DFT results

Cs$_4$PdTe$_2$Cl$_2$ (space group Cmmm, #65), H interstitial (H$_\text{i}$) by r2SCAN+rVV10, against HSE06's band edges → donor ionization energy ΔE$_D$ from the conduction band edge 0.49 eV, acceptor energy level E$_A$ measured from the top of the valence band 1.00 eV, distance of the deepest charge transition level from the closer band edge 0.49 eV, formation energy of H_i⁺ at the VBM 1.14 eV
SrNi$_3$O$_4$ (space group Cmmm, #65), on the lattice of SrCu3O4 by r2SCAN-L → theoretical E$_{gap}$ 0.00 eV
Ta$_2$VCN$_2$ (space group Pm, #6) by hybrid DFT (HSE06) → heat of formation -0.85 eV per atom
LaYNi$_{10}$ (space group Pmmm, #47) by DFT (r2SCAN) → density of states at the Fermi level 0.70 per eV per atom